Calculated properties

With r2SCAN meta-GGA, we obtain for La2YAlO [P4/mmm] (remark: metallic, and in good metals electrons carry most of the heat) a bulk over shear modulus of 1.76, a longitudinal sound speed of 4.81 km/s, a transverse sound speed of 2.74 km/s, a mean sound speed of 3.04 km/s, a Debye temperature of 313 K and a minimum lattice thermal conductivity of 0.68 W/(m K).
With r2SCAN meta-GGA, we obtain for Pd5Si [C2/m] (remark: metallic, and in good metals electrons carry most of the heat) a bulk over shear modulus of 3.78, a longitudinal sound speed of 4.73 km/s, a transverse sound speed of 2.09 km/s, a mean sound speed of 2.36 km/s, a Debye temperature of 288 K and a minimum lattice thermal conductivity of 0.83 W/(m K).
Calculations on Cu2PuO2(PO4)2 [C2/m] with r2SCAN meta-GGA yield a bulk over shear modulus of 2.30, a longitudinal sound speed of 4.97 km/s, a transverse sound speed of 2.61 km/s, a mean sound speed of 2.92 km/s, a Debye temperature of 369 K and a minimum lattice thermal conductivity of 1.0 W/(m K).
With r2SCAN meta-GGA, we obtain for Y4SiN3 [P6_3/mmc] (remark: metallic, and in good metals electrons carry most of the heat) a bulk over shear modulus of 1.45, a longitudinal sound speed of 7.02 km/s, a transverse sound speed of 4.20 km/s, a mean sound speed of 4.65 km/s, a Debye temperature of 541 K and a minimum lattice thermal conductivity of 1.3 W/(m K).
With r2SCAN meta-GGA, we obtain for FeCoRhGa [F-43m] (remark: metallic, and in good metals electrons carry most of the heat) a bulk over shear modulus of 2.39, a longitudinal sound speed of 5.81 km/s, a transverse sound speed of 3.01 km/s, a mean sound speed of 3.37 km/s, a Debye temperature of 432 K and a minimum lattice thermal conductivity of 1.2 W/(m K).
With r2SCAN meta-GGA, we obtain for MnCrVS4 [Cm] a bulk over shear modulus of 1.56, a longitudinal sound speed of 5.94 km/s, a transverse sound speed of 3.49 km/s, a mean sound speed of 3.87 km/s, a Debye temperature of 448 K and a minimum lattice thermal conductivity of 1.1 W/(m K).
Calculations on Y2MgZn3Ga4 [P-4m2] with r2SCAN meta-GGA (remark: metallic, and in good metals electrons carry most of the heat) yield a bulk over shear modulus of 1.62, a longitudinal sound speed of 4.90 km/s, a transverse sound speed of 2.85 km/s, a mean sound speed of 3.16 km/s, a Debye temperature of 355 K and a minimum lattice thermal conductivity of 0.84 W/(m K).
Calculations on La2CrB10 [Pbam] with r2SCAN meta-GGA (remark: metallic, and in good metals electrons carry most of the heat) yield a bulk over shear modulus of 1.23, a longitudinal sound speed of 8.41 km/s, a transverse sound speed of 5.25 km/s, a mean sound speed of 5.79 km/s, a Debye temperature of 778 K and a minimum lattice thermal conductivity of 2.1 W/(m K).